First-principles data

crystal	space group	functional	remark	result
cubic MgPdCuIn	F4̄3m, No. 216	r2SCAN meta-GGA	-	volume of the conventional unit cell (16 atoms) 258.9 Å³
tetragonal ScCd₄	I4/m, No. 87	PET-MAD-S 1.6 (machine-learned potential)	-	cell volume V 212.5 Å³; number of atoms in the cell 10; volume per atom 21.25 Å³
B2 TiRu	Pm3̄m, No. 221	PET-OMAD-S (machine-learned potential)	-	volume of the conventional unit cell 28.21 Å³; number of formula units Z 1; volume per atom 14.10 Å³
trigonal PdPtNiTe₆	P312, No. 149	r2SCAN meta-GGA	-	cell volume (9 atoms) 222.8 Å³; volume per atom 24.75 Å³
Al4PAs3	P-4m2	DFT (PBEsol)	-	unit cell volume (8 atoms) 177.7 Å³
tetragonal Ba₅AgZn₄	P4/mmm, No. 123	DFT-LDA	-	unit-cell volume (10 atoms) 304.8 Å³
NiTa2O6	P42/mnm	revPBE+D3	D3 may have made this false	unit cell volume 205.6 Å³; number of atoms in the cell 18; volume per atom 11.42 Å³
orthorhombic Sc₃GeS₂	Immm, No. 71	r2SCAN+rVV10	-	cell volume (Z = 2) 223.9 Å³